{"formula": "ordered In0.5Ga0.5Se", "sg": "P3m1", "xc": "vdW-DF-cx", "theoretical E_g^dir [eV]": 0.354}
{"formula": "HfGa", "sg": "Pnma", "xc": "PBEsol", "bulk modulus B_0 [GPa]": 134}
{"formula": "CoNiY2O6", "sg": "R-3", "xc": "r2SCAN+U", "hole eff. mass (ab plane) [m_e]": 0.69, "effective hole mass along the crystallographic c axis [m_e]": 1.0}
{"formula": "RhMo", "sg": "Pmma", "xc": "PBEsol", "ΔH_f [eV/atom]": -0.21}
{"formula": "rhombohedral Al2O3(0001) deposited on trigonal SnS2(0001)", "xc": "r2SCAN+rVV10", "separation work [J/m2]": 0.38, "smallest cross-interface atomic separation [angstrom]": 2.68, "dipole-induced potential shift at the interface [eV]": 0.54}
{"formula": "Zr2Y3N4", "sg": "C2/m", "xc": "derived from r2SCAN and from the RPA on formation and cohesion (on r2SCAN's orbitals)", "absolute deviation of the functional's formation energy E_f from the RPA value [eV/atom]": 0.07}
{"formula": "Ga3AgSc6", "sg": "P2_1/m", "xc": "r²SCAN", "DOS at the Fermi level [per eV per atom]": 0.70}
{"formula": "ZnIrAs", "sg": "C2/m", "xc": "r²SCAN", "G [GPa]": 47, "Young's modulus of elasticity [GPa]": 127}
{"formula": "diamond cubic Si", "sg": "Fd-3m", "case": "C on Si's site next to interstitial Cl", "xc": "HSE06", "net spin moment at charge +1 [μ_B]": 0, "net spin moment at charge -1 [μ_B]": 0}
{"formula": "RuIrCo4", "sg": "C2/m", "xc": "LDA", "magnetic moment per atom [Bohr magnetons per atom]": 1.19}
{"formula": "Mo15S19", "sg": "P6_3/m", "case": "dilute-limit Mn incorporation", "xc": "r²SCAN", "remark": "it replaces S", "enthalpy of dissolution per solute atom at saturation [eV]": 0.68, "volume change ΔV [Å³ per solute atom]": -0.9, "magnetic moment of the solute atom [μ_B]": 4.2}
{"formula": "Pt3Cs2S4", "sg": "Fmmm", "case": "temperature: 300 K", "xc": "r2SCAN+rVV10", "κ_L along a in a single 100 nm grain [W m-1 K-1]": 4.1, "b-axis κ_ph within one 100 nm crystallite [W m-1 K-1]": 3.6, "c-axis κ_ph within one 100 nm crystallite [W m-1 K-1]": 0.43}